Task: estimate the r2SCAN+rVV10 result for Ni3Co4Pt in #25 (remark: another spin order may be lower).
Answer: magnetic moment 10.10 μB per formula unit

Task: estimate the LDA result for Co2Rh3 in #65 (remark: another spin order may be lower).
Answer: net moment 3.91 μB/formula unit

Task: estimate the r2SCAN+U result for Mn2O3F in #38.
Answer: total magnetic moment 7.00 μB per formula unit

Task: estimate the r2SCAN result for RuMgLaBaO6 in #8.
Answer: total magnetic moment 0.00 μB per formula unit

Q: What does PBEsol give for AgTi in #51?
A: The magnetic moment is 0.43 μB/formula unit.

Task: estimate the r2SCAN+rVV10 result for CuNi in #221.
Answer: total magnetic moment 0.26 μB per formula unit

Task: estimate the r2SCAN result for Cu2LiAs2 in #12.
Answer: net magnetic moment 0.00 μB per formula unit

Task: estimate the r2SCAN result for TlNiO3 in Pnma.
Answer: total spin moment 1.0 μB per formula unit

Q: What does r2SCAN give for SrIrCo in Imma (remark: other calculations of this phase find no net moment)?
A: The total spin moment per formula unit is 1.99 μB.

Task: estimate the r2SCANh result for TaGaSr2O6 in #87.
Answer: total magnetic moment 0.00 μB per formula unit

Q: What does r2SCAN+rVV10 give for Bi2Co in #12?
A: The magnetic moment is 0.00 μB/formula unit.

Task: estimate the r2SCAN+rVV10 result for AcBrF2 in R-3m.
Answer: net moment per formula unit 0.00 μB